First-principles data

## wurtzite AlN (P63mc), interstitial N next to interstitial N
hybrid DFT (HSE06) results
remark: the host may rearrange around N_i–N_i(-4); N_i–N_i(-4) may not be converged
E_bind for N_i (q = -3) + N_i (q = -1) ⇌ (N_i–N_i) (q = -4) (positive = bound): -0.21 eV

## Ni2AmGeP (I4mm, tetragonal)
DFT (r2SCAN) results
electric field gradient (EFG) V_zz at nickel nuclei: -1.12 ×10²¹ V/m²
asymmetry parameter η of the Ni EFG tensor: 0.88
magnitude of e²qQ/h at the Ni site: 4.37 MHz
highest-frequency Ni NQR line: 2.45 MHz
electric field gradient (EFG) V_zz at germanium nuclei: 10.4 ×10²¹ V/m²
asymmetry parameter η of the Ge EFG tensor: 0.00